{"formula": "W5Mo3", "sg": "Pmm2", "xc": "LDA", "DOS within ~0.4 eV of E_F [states/eV per atom]": 0.553}
{"formula": "triclinic InO5PV", "sg": "P-1, #2", "xc": "r²SCAN+U", "electron effective mass m* [mₑ]": 7.10}
{"formula": "Na7O2At3", "sg": "I4/mmm", "xc": "r²SCAN shifted to the HSE06 gap", "refractive index in the long-wavelength limit": 1.91, "electronic dielectric constant": 3.64, "index of refraction n for 589 nm light": 1.99, "long-wavelength refractive-index anisotropy": 0.002, "birefringence at 589 nm": 0.002, "ν_d": 13}
{"formula": "monoclinic Br2H2O2PbSr(010)", "sg": "Cm, #8", "case": "6.0 Å thin film", "xc": "PBEsol", "calculated energy band gap [eV]": 3.2}
{"formula": "tetragonal La2Au4Zn3Al intermetallic", "sg": "P-4m2, #115", "xc": "r2SCAN", "DOS(E_F) (with SOC) [per eV per atom]": 0.64}
{"formula": "hexagonal MgCu2Al intermetallic", "sg": "P63/mmc, #194", "xc": "r2SCAN", "Cu 3d partial density of states at the Fermi level per eV per Cu atom": 0.068, "Al 3p partial density of states at the Fermi level per eV per Al atom": 0.46}
{"formula": "monoclinic radium titanium oxide (Ra4TiO6)", "sg": "C2/m, #12", "xc": "HSE06", "calculated energy band gap [eV]": 3.3}
{"formula": "rhombohedral strontium rhodium oxide (Sr6Rh5O15)", "sg": "R32, #155", "case": "Sr 3d5/2 level", "xc": "HSE06", "core-level binding energy referenced to the VBM [eV]": 130.47}
{"formula": "tetragonal ordered FeRh2In0.5Al0.5", "sg": "P4/mmm, #123", "xc": "r2SCAN", "bulk modulus B [GPa]": 202}
{"formula": "dolomite-type B2MgO6Sn", "case": "O_i defect", "xc": "r²SCAN with HSE06 band edges", "remark": "further charges may be stable", "E_ZPL (hole capture, initial charge -2) [eV]": 3.56, "reorganisation energy λ for hole capture by a centre of charge -2 [eV]": 1.26, "⟨ħω⟩ (h⁺ capture, initial q = -2) [meV]": 71, "lower limit of the Huang-Rhys parameter for hole capture at q = -2": 17.8, "classical barrier ΔE_b for non-radiative hole capture in the -2 charge state [eV]": 1.06, "emission peak energy for radiative hole capture in charge state -2 [eV]": 2.31}
{"formula": "orthorhombic BCu2GaSe4", "sg": "Ama2, #40", "xc": "r2SCAN", "DOS within ~0.4 eV of E_F [states/eV per atom]": 0.074}
{"formula": "α-tin monosulfide", "sg": "Pnma, #62", "xc": "HSE06 + SOC", "intrinsic carrier conc. (T = 600 K) [cm^-3]": 3.2e+16, "intrinsic carrier conc. (T = 900 K) [cm^-3]": 5.4e+17}
{"formula": "Ti3InN(111) (Pm-3m) on molybdenum diselenide (0001) (P63/mmc)", "xc": "r²SCAN+rVV10 with HSE06 band edges", "remark": "this method failed a lab check: a barrier's change between two metals on one substrate", "n-type barrier height [eV]": 0.589, "p-type barrier height [eV]": 0.812}
{"formula": "gamma-Si3N4", "sg": "Fd-3m", "case": "C on N's site", "xc": "HSE06", "transition level (+1/+3) above E_v [eV]": 0.89, "transition level (+1/+3) below E_c [eV]": 3.86, "donor level (0/+1) above E_v [eV]": 1.06, "donor ionization energy (0/+1) [eV]": 3.69, "acceptor ionization energy (-1/0) [eV]": 1.63, "acceptor level (-1/0) below E_c [eV]": 3.12}
{"formula": "Mn2Fe3Ga3", "sg": "Pmmm", "xc": "r2SCAN", "density of states at the Fermi level [per eV per atom]": 0.51}
{"formula": "orthorhombic silver niobium selenide (AgNbSe3)", "sg": "Cmcm, #63", "case": "(100) face, 5.2 Å thin film", "xc": "GAM", "remark": "doubtful: it includes the strain energy of another functional's geometry", "E_surf [J/m²]": 0.6}